Computed values

Calculations on trigonal CdHg2Te3 [No. 156] with PBEsol yield a conventional cell volume of 208.0 Å³, a number of atoms in the cell of 6 and a volume per atom of 34.66 Å³.
Calculations on chalcopyrite CuAlS2 [No. 122] with HSE06+D3 yield a conventional cell volume of 287.2 Å³, a number of formula units Z of 4 and a volume per atom of 17.95 Å³.
With PET-OMat-S (machine-learned potential), we obtain for trigonal La2Ag2SiAl [No. 156] a conventional cell volume (Z = 1) of 148.5 Å³.
Calculations on orthorhombic HfTiGe2O8 [No. 44] with PET-OMat-S (machine-learned potential) yield a conventional cell volume (24 atoms) of 258.6 Å³.
With MACE-MPA-0+D3(BJ) (machine-learned potential), we obtain for rhombohedral SrZnO2 [No. 166] a conventional cell volume (hexagonal axes, 12 atoms) of 226.6 Å³.
Calculations on orthorhombic Sc2HfO5 [No. 36] with MACE-MPA-0 (machine-learned potential) yield a conventional cell volume (Z = 4) of 439.0 Å³.
Calculations on tetragonal BeZnS2 [No. 115] with r2SCAN yield a conventional cell volume (4 atoms) of 67.57 Å³ and a volume per atom of 16.89 Å³.
Calculations on zinc-blende AlP [F-43m] with PET-OMAD-S (machine-learned potential) yield a conventional cell volume (Z = 4) of 163.7 Å³.
With r2SCAN, we obtain for Sc3Pd4P4 [Immm] a conventional cell volume of 345.6 Å³ and a number of atoms in the cell of 22.
Calculations on monoclinic GeS2O8 [No. 12] with HSE06+D3 (remark: doubtful: it relaxed to a cell whose proportions differ from the given one's by over 8%) yield a conventional cell volume (22 atoms) of 286.2 Å³.
With PBEsol, we obtain for monoclinic FePd2Ni4 [No. 12] a conventional cell volume of 165.9 Å³ and a number of atoms in the cell of 14.
Calculations on rhombohedral Li2ZrWO6 [No. 146] with PBE yield a conventional cell volume (hexagonal axes) of 330.9 Å³ and a number of formula units Z of 3.
With r2SCAN, we obtain for Cr3SiB4 [Pmmm] a conventional cell volume of 66.80 Å³, a number of formula units Z of 1 and a volume per atom of 8.350 Å³.
Calculations on rhombohedral ZnGeN2 [No. 160] with PBEsol yield a conventional cell volume (hexagonal axes) of 138.3 Å³ and a number of atoms in the cell of 12.
With PBEsol, we obtain for cubic Mn [No. 229] a conventional cell volume of 20.98 Å³ and a number of atoms in the cell of 2.
With r2SCAN, we obtain for trigonal KAgReCl6 [No. 149] a conventional cell volume (Z = 1) of 260.1 Å³.
Calculations on TiMnPt2 [Fm-3m] with r2SCAN yield a conventional cell volume of 246.9 Å³ and a number of formula units Z of 4.
With HSE06, we obtain for hexagonal ZrTiAs2 [No. 187] a conventional cell volume of 148.2 Å³, a number of formula units Z of 2 and a volume per atom of 18.53 Å³.
With r2SCAN+rVV10, we obtain for trigonal HfZr2Se6 [No. 164] a conventional cell volume of 229.3 Å³ and a number of formula units Z of 1.
Calculations on hexagonal FeGe [No. 191] with MACE-MPA-0 (machine-learned potential) yield a conventional cell volume of 85.16 Å³ and a number of atoms in the cell of 6.
Calculations on cubic Ag3Sn [No. 221] with WC yield a conventional cell volume of 73.14 Å³, a number of atoms in the cell of 4 and a volume per atom of 18.28 Å³.
Calculations on tetragonal BeCd2S2Se [No. 119] with r2SCAN yield a conventional cell volume (12 atoms) of 267.4 Å³.
With PBEsol, we obtain for hexagonal TiAuAl [No. 187] a conventional cell volume (3 atoms) of 48.77 Å³.
With r2SCAN+rVV10, we obtain for triclinic Ra(NO3)2 [No. 2] a conventional cell volume (Z = 2) of 263.7 Å³.